{"formula": "Ag2 S1", "sg": "Cmcm, #63", "case": "hole carriers", "xc": "HSE06 with spin–orbit coupling", "highest power factor normalised by the relaxation time at 300 K [×10¹⁰ W/(m K² s)]": 33, "highest power factor normalised by the relaxation time at 600 K [×10¹⁰ W/(m K² s)]": 79, "highest power factor normalised by the relaxation time at 900 K [×10¹⁰ W/(m K² s)]": 110}
{"formula": "LiInS2", "sg": "Pna21", "case": "holes", "xc": "HSE06 with spin–orbit coupling", "highest power factor normalised by the relaxation time at 300 K [×10¹⁰ W/(m K² s)]": 12, "highest power factor normalised by the relaxation time at 600 K [×10¹⁰ W/(m K² s)]": 30, "highest power factor normalised by the relaxation time at 900 K [×10¹⁰ W/(m K² s)]": 42}
{"formula": "As4 Ca3 In2", "sg": "Pnnm, #58", "case": "hole carriers", "xc": "r2SCAN with spin–orbit coupling", "remark": "The undoped crystal's own electrons and holes change the coefficient by 10 μV/K or more up to 10¹⁸ per cm³ at 900 K, and the second set's often at heavier doping and lower temperature too. Those values hang on the gap, and on giving electrons and holes the same relaxation time. r2SCAN usually makes a gap too narrow. HSE06 gives these bands a gap of 0.82 eV", "(PF/τ)_max (300 K, abs(S) ≥ 100 μV/K) [×10¹⁰ W/(m K² s)]": 2.3, "(PF/τ)_max (600 K, abs(S) ≥ 100 μV/K) [×10¹⁰ W/(m K² s)]": 7.6, "(PF/τ)_max (900 K, abs(S) ≥ 100 μV/K) [×10¹⁰ W/(m K² s)]": 18}
{"formula": "As4 Be1 Cd1 Si2", "sg": "I-4, #82", "case": "hole carriers", "xc": "r2SCAN with spin–orbit coupling", "highest power factor normalised by the relaxation time at 300 K [×10¹⁰ W/(m K² s)]": 12, "highest power factor normalised by the relaxation time at 600 K [×10¹⁰ W/(m K² s)]": 43, "highest power factor normalised by the relaxation time at 900 K [×10¹⁰ W/(m K² s)]": 75}
{"formula": "Cu1 S2 Se1 Sn1 Y1", "sg": "Cmcm, #63", "case": "n-type carriers", "xc": "r2SCAN with spin–orbit coupling", "remark": "The undoped crystal's own electrons and holes change the coefficient by 10 μV/K or more up to 10¹⁸ per cm³ at 900 K, and the second set's often at heavier doping and lower temperature too. Those values hang on the gap, and on giving electrons and holes the same relaxation time. r2SCAN usually makes a gap too narrow", "highest power factor normalised by the relaxation time at 300 K [×10¹⁰ W/(m K² s)]": 15, "highest power factor normalised by the relaxation time at 600 K [×10¹⁰ W/(m K² s)]": 30, "highest power factor normalised by the relaxation time at 900 K [×10¹⁰ W/(m K² s)]": 46}
{"formula": "Sn1 Te4 Zn2", "sg": "P-42m, #111", "case": "n-type carriers", "xc": "HSE06 with spin–orbit coupling", "(PF/τ)_max (300 K, abs(S) ≥ 100 μV/K) [×10¹⁰ W/(m K² s)]": 2.7}
{"formula": "Ba1 F4 H2 O2 Te1", "sg": "Pmn21, #31", "case": "n-type carriers", "xc": "r2SCAN with spin–orbit coupling", "remark": "The electrons are so heavy that they may hop rather than move in bands, which the calculation assumes", "highest power factor normalised by the relaxation time at 300 K [×10¹⁰ W/(m K² s)]": 14, "highest power factor normalised by the relaxation time at 600 K [×10¹⁰ W/(m K² s)]": 18, "highest power factor normalised by the relaxation time at 900 K [×10¹⁰ W/(m K² s)]": 18}
{"formula": "anti-Ruddlesden-Popper Sr4Sb2O", "sg": "I4/mmm", "case": "electrons", "xc": "r2SCAN with spin–orbit coupling", "highest power factor normalised by the relaxation time at 300 K [×10¹⁰ W/(m K² s)]": 2.6, "highest power factor normalised by the relaxation time at 600 K [×10¹⁰ W/(m K² s)]": 7.5, "highest power factor normalised by the relaxation time at 900 K [×10¹⁰ W/(m K² s)]": 18}
{"formula": "Ca2 O10 Si2 Ti1 Zr1", "sg": "P-1, #2", "case": "hole carriers", "xc": "HSE06 with spin–orbit coupling", "highest power factor normalised by the relaxation time at 300 K [×10¹⁰ W/(m K² s)]": 11, "highest power factor normalised by the relaxation time at 600 K [×10¹⁰ W/(m K² s)]": 23, "highest power factor normalised by the relaxation time at 900 K [×10¹⁰ W/(m K² s)]": 28}
{"formula": "Ag2 Cd1 O4 Si1", "sg": "I-4, #82", "case": "hole carriers", "xc": "HSE06 with spin–orbit coupling", "highest power factor normalised by the relaxation time at 300 K [×10¹⁰ W/(m K² s)]": 4.8, "highest power factor normalised by the relaxation time at 600 K [×10¹⁰ W/(m K² s)]": 12, "highest power factor normalised by the relaxation time at 900 K [×10¹⁰ W/(m K² s)]": 19}
{"formula": "O3 Te1", "sg": "Pnma, #62", "case": "hole carriers", "xc": "HSE06 with spin–orbit coupling", "highest power factor normalised by the relaxation time at 300 K [×10¹⁰ W/(m K² s)]": 18, "highest power factor normalised by the relaxation time at 600 K [×10¹⁰ W/(m K² s)]": 31, "highest power factor normalised by the relaxation time at 900 K [×10¹⁰ W/(m K² s)]": 34}
{"formula": "Cd1 Se2 Zn1", "sg": "P-4m2, #115", "case": "n-type carriers", "xc": "r2SCAN with spin–orbit coupling", "highest power factor normalised by the relaxation time at 300 K [×10¹⁰ W/(m K² s)]": 1.3, "highest power factor normalised by the relaxation time at 600 K [×10¹⁰ W/(m K² s)]": 3.6, "highest power factor normalised by the relaxation time at 900 K [×10¹⁰ W/(m K² s)]": 6.5}